## SrPd2Sn (Pnma)
r2SCAN results
mean Bader charge (Sr): 1.40 e
mean Bader charge (Pd): -0.78 e
mean Bader charge (Sn): 0.16 e

## La2Pt6SiSb (Pmmn)
r2SCAN results
mean Bader charge (La): 1.76 e
mean Bader charge (Pt): -0.88 e
mean Bader charge (Si): 1.42 e
mean Bader charge (Sb): 0.31 e

## Y5ZrIr6 (Cmmm)
r2SCAN results
mean Bader charge (Y): 1.69 e
mean Bader charge (Zr): 1.77 e
mean Bader charge (Ir): -1.71 e

## Nb5Ge2Sb (I4/mcm)
r2SCAN results
mean Bader charge (Nb): 0.72 e
mean Bader charge (Ge): -1.16 e
mean Bader charge (Sb): -1.28 e